First-principles data

Q: What does r2SCAN+rVV10 give for Pb<sub>2</sub>Cu<sub>3</sub>Cl<sub>8</sub> [C2/m]?
A: The magnetic moment per atom is 0.08 μB/atom.